DFT results

## NiRh6Cu (C2/m)
r2SCAN results
elastic tensor component C11: 418 GPa
elastic tensor component C12: 195 GPa
elastic tensor component C13: 148 GPa
elastic tensor component C22: 366 GPa
elastic tensor component C23: 201 GPa
elastic tensor component C33: 411 GPa

## monoclinic Pt2GeSi (P21/m, no. 11)
r2SCAN results
elastic tensor component C11: 261 GPa
elastic tensor component C12: 136 GPa
elastic tensor component C13: 119 GPa
elastic tensor component C22: 240 GPa
elastic tensor component C23: 133 GPa
elastic tensor component C33: 249 GPa

## orthorhombic ScFe2CP (Cmcm, no. 63)
r2SCAN results
elastic tensor component C44: 78.3 GPa
elastic tensor component C55: 113 GPa
elastic tensor component C66: 72.3 GPa

## monoclinic calcium niobium oxide Ca4Nb2O9 (P21/c, no. 14)
r2SCAN results
elastic tensor component C44: 67.2 GPa
elastic tensor component C55: 77.3 GPa
elastic tensor component C66: 64.9 GPa
elastic tensor component C15: -1.5 GPa
elastic tensor component C25: 5.1 GPa
elastic tensor component C35: 2.9 GPa